Q: What does r²SCAN+rVV10 give for Y3Al5O12(110) (Ia-3d) on top of ZnSb(010) (Pbca)?
A: The shortest distance across is 1.88 Å.

Task: estimate the r²SCAN+rVV10 result for SiO2(10-10) (P3_221) on top of HfO2(010) (Pbca).
Answer: shortest distance across 1.64 Å

Q: What does r²SCAN+rVV10 give for Ni2In3(0001) (P-3m1) on top of BaSi2O5(100) (Pnma)?
A: The shortest distance across is 2.29 Å and the interface dipole is 2.43 eV.

Task: estimate the r²SCAN+rVV10 result for Pnma Cr3C(011) on I-42m Cu2HgGeS4(110).
Answer: shortest distance across 2.19 Å and interface dipole -1.12 eV

Task: estimate the r²SCAN+rVV10 result for TaAs(001) (I4_1md) on top of RhTe(10-10) (P6_3/mmc).
Answer: shortest distance across 2.47 Å

Task: estimate the r²SCAN+rVV10 result for MnSb(10-10) (P6_3/mmc) on top of Ga2AsP(112) (P-4m2) [zincblende (110)].
Answer: shortest distance across 2.62 Å and interface dipole 0.0411 eV

Task: estimate the r²SCAN+rVV10 result for ZrAl3(001) (I4/mmm) on top of LaAsTe(001) (Pnma).
Answer: shortest distance across 3.03 Å and interface dipole 0.41 eV

Task: estimate the r²SCAN+rVV10 result for LaBi(100) (Fm-3m) on top of CsAuCl3(001) (I4/mmm).
Answer: shortest distance across 2.95 Å and interface dipole -0.456 eV

Q: What does r²SCAN+rVV10 give for CuS2(110) (Pa-3) on top of SnO2(100) (P4_2/mnm)?
A: The shortest distance across is 2.05 Å and the interface dipole is -0.88 eV.

Q: What does r²SCAN+rVV10 give for TiSi2(010) (Cmcm) on top of SrBr2(001) (P4/n)?
A: The shortest distance across is 2.45 Å and the interface dipole is 0.10 eV.

Task: estimate the r²SCAN+rVV10 result for Ni3Sn4(20-1) (C2/m) on top of Bi2Se3(0001) (R-3m).
Answer: shortest distance across 2.39 Å and interface dipole -0.318 eV

Task: estimate the r²SCAN+rVV10 result for Pnma HfSi(001) on I41/a NbO2(101).
Answer: shortest distance across 1.73 Å and interface dipole 0.30 eV

Q: What does r²SCAN+rVV10 give for P21/c Pt5Se4(001) on P213 RuSi(110)?
A: The shortest distance across is 2.48 Å and the interface dipole is 0.19 eV.

Task: estimate the r²SCAN+rVV10 result for Mg(10-11) (P6_3/mmc) on top of BaTe2(101) (I4/mcm).
Answer: shortest distance across 2.74 Å and interface dipole -0.244 eV

Task: estimate the r²SCAN+rVV10 result for Fm-3m ScSb(100) on P-42m AgIn5Se8(001).
Answer: shortest distance across 2.83 Å and interface dipole -0.231 eV

Task: estimate the r²SCAN+rVV10 result for P-3m1 Ag2F(01-11) on C2/m SrBi2O4(100).
Answer: shortest distance across 2.68 Å and interface dipole 1.16 eV